cubic Cu4InGa (F-43m); r²SCAN; states at the Fermi level per eV per atom of its element (Cu 3d): 0.090; states at the Fermi level per eV per atom of its element (In 5s): 0.060; states at the Fermi level per eV per atom of its element (In 5p): 0.29; states at the Fermi level per eV per atom of its element (Ga 4s): 0.055; states at the Fermi level per eV per atom of its element (Ga 4p): 0.32
YMgZr2N (P4/mmm); r²SCAN; states at the Fermi level per eV per atom of its element (Y 4d): 0.51; states at the Fermi level per eV per atom of its element (Zr 4d): 0.86; states at the Fermi level per eV per atom of its element (N 2p): 0.047
quadruple perovskite PrCu3Mn4O12 (Im-3); r2SCAN+U; states at the Fermi level per eV per atom of its element (Pr 5d): 0.004; states at the Fermi level per eV per atom of its element (Cu 3d): 0.050; states at the Fermi level per eV per atom of its element (Mn 3d): 0.39; states at the Fermi level per eV per atom of its element (O 2p): 0.079
orthorhombic RbAg4Br7 (Immm); r2SCAN+rVV10; states at the Fermi level per eV per atom of its element (Ag 4d): 0.41; states at the Fermi level per eV per atom of its element (Br 4p): 0.48
ScMg2In4 (Cmmm); r²SCAN; states at the Fermi level per eV per atom of its element (Sc 3d): 0.80; states at the Fermi level per eV per atom of its element (In 5s): 0.057; states at the Fermi level per eV per atom of its element (In 5p): 0.34
orthorhombic Ag7Zn2GaSn2 (Cmmm); r²SCAN; states at the Fermi level per eV per atom of its element (Ag 4d): 0.055; states at the Fermi level per eV per atom of its element (Zn 3d): 0.008; states at the Fermi level per eV per atom of its element (Ga 4s): 0.14; states at the Fermi level per eV per atom of its element (Ga 4p): 0.56; states at the Fermi level per eV per atom of its element (Sn 5s): 0.064; states at the Fermi level per eV per atom of its element (Sn 5p): 0.64
monoclinic Rb2AuCdO (P2_1/m); r2SCAN+rVV10; states at the Fermi level per eV per atom of its element (Au 5d): 0.023; states at the Fermi level per eV per atom of its element (Cd 4d): 0.008; states at the Fermi level per eV per atom of its element (O 2p): 0.11
monoclinic NiPd2Te4 (C2/m); r²SCAN; states at the Fermi level per eV per atom of its element (Ni 3d): 0.53; states at the Fermi level per eV per atom of its element (Pd 4d): 0.31; states at the Fermi level per eV per atom of its element (Te 5s): 0.035; states at the Fermi level per eV per atom of its element (Te 5p): 0.49
tetragonal PdPt7Si2 (I4/mmm); r²SCAN; states at the Fermi level per eV per atom of its element (Pd 4d): 0.65; states at the Fermi level per eV per atom of its element (Pt 5d): 0.45; states at the Fermi level per eV per atom of its element (Si 3p): 0.18
tetragonal YFe2B2C (I4/mmm); r²SCAN; states at the Fermi level per eV per atom of its element (Y 4d): 0.23; states at the Fermi level per eV per atom of its element (Fe 3d): 0.71; states at the Fermi level per eV per atom of its element (B 2p): 0.18; states at the Fermi level per eV per atom of its element (C 2p): 0.12
W2Co21B6 (Fm-3m); r²SCAN; states at the Fermi level per eV per atom of its element (W 5d): 0.43; states at the Fermi level per eV per atom of its element (Co 3d): 0.89; states at the Fermi level per eV per atom of its element (B 2p): 0.15
monoclinic SrPd3As2 (C2/m); r²SCAN; states at the Fermi level per eV per atom of its element (Sr 4d): 0.24; states at the Fermi level per eV per atom of its element (Pd 4d): 0.36; states at the Fermi level per eV per atom of its element (As 4s): 0.034; states at the Fermi level per eV per atom of its element (As 4p): 0.52
monoclinic Sc3MgN (C2/m); r²SCAN; states at the Fermi level per eV per atom of its element (Sc 3d): 0.72; states at the Fermi level per eV per atom of its element (N 2p): 0.041
orthorhombic YMg5Cu2 (Immm); r²SCAN; states at the Fermi level per eV per atom of its element (Y 4d): 1.39; states at the Fermi level per eV per atom of its element (Cu 3d): 0.073
hexagonal AuIn6Sn2 (P-62m); r²SCAN; states at the Fermi level per eV per atom of its element (Au 5d): 0.080; states at the Fermi level per eV per atom of its element (In 5s): 0.14; states at the Fermi level per eV per atom of its element (In 5p): 0.26; states at the Fermi level per eV per atom of its element (Sn 5s): 0.077; states at the Fermi level per eV per atom of its element (Sn 5p): 0.40
beta-V2N; r²SCAN; states at the Fermi level per eV per atom of its element (V 3d): 0.72; states at the Fermi level per eV per atom of its element (N 2p): 0.031